Formula, Space group, Method, Result
hafnium carbide (Hf8C5), "R-3m, No. 166", r2SCAN, cell volume V (hexagonal axes) 591.5 Å³; number of formula units Z 3
manganese iron nitride (Mn2Fe2N), "Cmmm, No. 65", MACE-MPA-0 (machine-learned potential), unit cell volume 103.3 Å³; number of formula units Z 2; volume per atom 10.33 Å³
tantalum niobium nitride (TaNbN2), "Pmma, No. 51", HSEsol+SOC, cell volume 82.35 Å³; number of formula units Z 2
PdCd3, Pm-3m, PET-OMat-S (machine-learned potential), conventional cell volume (4 atoms) 77.32 Å³
lithium lanthanum silver phosphide (LiLaAg2P2), "P-3m1, No. 164", r2SCAN, cell volume (6 atoms) 113.3 Å³
intermetallic Nb11Cu, "Immm, No. 71", HSE06, unit-cell volume 419.2 Å³; number of formula units Z 2
Mn4Co4Rh4SnSb3, "P-43m, No. 215", r2SCAN, unit-cell volume (16 atoms) 233.3 Å³
intermetallic Nb5Ga3, "I4/mcm, No. 140", revTPSS, unit-cell volume 529.3 Å³; number of atoms in the cell 32
potassium silver titanium sulfide (K2Ag2TiS4), "P1, No. 1", r2SCAN, volume of the conventional unit cell (18 atoms) 456.0 Å³
Fe3NiP8, P2/m, r2SCAN, volume of the conventional unit cell 154.3 Å³; number of formula units Z 1; volume per atom 12.86 Å³
ScAlN2, P3m1, r2SCAN, volume of the unit cell 49.39 Å³; number of formula units Z 1
Na2UO3(TeO3), "R3, No. 146", r2SCAN, "conventional cell volume (hexagonal axes, 30 atoms) 421.2 Å³; volume per atom 14.04 Å³"